formula  space group  system  theory  remark  result
MoSc<sub>2</sub>Ba<sub>3</sub>O<sub>9</sub>  P-3m1  mobile holes (h⁺)  HSE06 + SOC  -  absolute Seebeck coefficient S(T = 300 K) at doping level N = 1e+18 cm⁻³ 682 μV/K; absolute Seebeck coefficient S(T = 300 K) at doping level N = 1e+19 cm⁻³ 485 μV/K; absolute Seebeck coefficient S(T = 300 K) at doping level N = 1e+20 cm⁻³ 302 μV/K; absolute Seebeck coefficient S(T = 300 K) at doping level N = 1e+21 cm⁻³ 152 μV/K
Co<sub>2</sub>B (101) on hexagonal BN (0001)  -  -  r2SCAN+rVV10  this method failed a lab check: work of separation  W<sub>sep</sub> 0.52 J m-2
Pt  P63/mmc  -  r²SCAN  -  Pt 5d projected DOS at the Fermi level (states/eV per Pt atom) 1.67
LT-Mo<sub>2</sub>ZrO<sub>8</sub>  -  -1% axial strain in the [001] direction  DD-RSH-CAM  -  calculated E<sub>g</sub> (direct) 6.583 eV